At the r²SCAN level, ordered Hf<sub>0.5</sub>Ti<sub>0.5</sub>P (P-3m1, #164) shows a nearest-neighbour Ti–P distance of 2.45 Å and a nearest-neighbour Hf–P distance of 2.55 Å.
According to r²SCAN, ThPdPH (P-6m2) has a nearest-neighbour Pd–H distance of 2.01 Å, a nearest-neighbour Pd–P distance of 2.45 Å and a nearest-neighbour Th–H distance of 2.45 Å.
At the r2SCAN+rVV10 level, CaKCsBr<sub>4</sub> (I4mm, #107) shows a nearest-neighbour Ca–Br distance of 2.79 Å, a nearest-neighbour K–Br distance of 3.32 Å and a nearest-neighbour Cs–Br distance of 3.41 Å.
According to r2SCAN+rVV10, La<sub>3</sub>SbSe<sub>2</sub> (Immm, #71) has a nearest-neighbour La–Se distance of 3.08 Å and a nearest-neighbour La–Sb distance of 3.13 Å.
At the r2SCAN+rVV10 level, TaSn<sub>2</sub>S<sub>2</sub> (P6<sub>3</sub>/mmc, #194) shows a nearest-neighbour Ta–S distance of 2.46 Å and a Sn–Sn nearest-neighbor distance of 3.30 Å.
At the r2SCAN+rVV10 level, NaCaNpCl6 (P-31c) shows a nearest-neighbour Ca–Cl distance of 2.72 Å, a nearest-neighbour Np–Cl distance of 2.75 Å and a nearest-neighbour Na–Cl distance of 2.83 Å.
At the r2SCAN+rVV10 level, C<sub>19</sub>H<sub>19</sub>FeN (P2<sub>1</sub>, #4) shows a nearest-neighbour H–C distance of 1.08 Å, a nearest-neighbour N–C distance of 1.27 Å, a C–C nearest-neighbor distance of 1.39 Å and a nearest-neighbour Fe–C distance of 2.01 Å.
At the r2SCAN+rVV10 level, As<sub>2</sub>S<sub>5</sub> (C2/c, #15) shows a S–S nearest-neighbor distance of 1.98 Å and a nearest-neighbour As–S distance of 2.25 Å.
According to r2SCAN+rVV10, KIrHCl6 (P1) has a nearest-neighbour H–Cl distance of 1.40 Å, a nearest-neighbour Ir–Cl distance of 2.30 Å and a nearest-neighbour K–Cl distance of 3.10 Å.
At the r²SCAN level, Rh<sub>5</sub>Cr<sub>2</sub>Mo (I4/mmm, #139) shows a nearest-neighbour Cr–Rh distance of 2.68 Å, a nearest-neighbour Mo–Rh distance of 2.68 Å and a Rh–Rh nearest-neighbor distance of 2.68 Å.
At the r²SCAN level, InZnMn<sub>4</sub>C<sub>2</sub> (P-6m2, #187) shows a nearest-neighbour Mn–C distance of 1.99 Å, a nearest-neighbour Mn–Zn distance of 2.70 Å and a nearest-neighbour Mn–In distance of 2.86 Å.
At the r2SCAN+U level, FeBiSr<sub>2</sub>O<sub>5</sub> (Cmc2<sub>1</sub>, #36) shows a nearest-neighbour Fe–O distance of 1.84 Å, a nearest-neighbour Bi–O distance of 2.08 Å and a nearest-neighbour Sr–O distance of 2.50 Å.